Computed values

According to PBEsol+D3(BJ), Al2Li3 [R-3m, no. 166] (on the lattice of Li3In2) has a D(E) averaged from about 0.2 eV below to about 0.2 eV above EF of 0.215 states/eV per atom.